Calculated properties

1. ZnLu2O4 [I4/mmm, tetragonal]: GGA-PBEsol volume of the unit cell 166.1 Å³, number of atoms in the cell 14
2. Sr2YSi6 [I41/amd, tetragonal]: r²SCAN conventional cell volume (36 atoms) 777.2 Å³, volume per atom 21.59 Å³
3. ReAl2 [Fddd, orthorhombic]: r²SCAN volume of the conventional unit cell 344.2 Å³, number of atoms in the cell 24, volume per atom 14.34 Å³
4. KAsS2 [R-3m, rhombohedral]: PET-OMat-S (machine-learned potential) unit cell volume (hexagonal axes, Z = 3) 282.2 Å³
5. Ca3MgCu2 [P4/mmm, tetragonal]: GGA-PBEsol unit cell volume (Z = 1) 145.1 Å³, volume per atom 24.18 Å³
6. CsCoF4 [P4/mmm, tetragonal]: r2SCAN+U unit-cell volume 98.46 Å³, number of formula units Z 1
7. B3N2As [I-4m2, tetragonal]: r2SCAN+rVV10 volume of the conventional unit cell (Z = 2) 98.06 Å³
8. TiAu2 [P6/mmm]: OFR2 cell volume V 49.96 Å³, number of formula units Z 1
9. KGe3TaO9 [P-6c2, hexagonal]: r²SCAN unit-cell volume 432.3 Å³, number of atoms in the cell 28
10. TiMoCN [P-6, hexagonal]: MACE-MPA-0 (machine-learned potential) cell volume 129.5 Å³, number of formula units Z 3
11. CoCu3 [P4/mmm]: MEAM (force field) cell volume (Z = 1) 46.84 Å³
12. PbCd4Se5 [I-4, tetragonal]: PET-OMAD-S (machine-learned potential) cell volume (20 atoms) 600.0 Å³
13. GaIn2N3 [Imm2, orthorhombic]: PET-OMat-S (machine-learned potential) unit-cell volume (12 atoms) 174.4 Å³
14. Mg2SiGeAs4 [I-4, tetragonal]: SG4 volume of the unit cell 380.9 Å³, number of formula units Z 2
15. demicheleite-(Cl) (bismuth sulfide chloride): PBE+D3(BJ) conventional cell volume (Z = 4) 303.3 Å³
16. AgGaP2Se6 [P-31c, trigonal]: CHGNet 0.3.0+D3(BJ) (machine-learned potential) cell volume V 434.3 Å³, number of formula units Z 2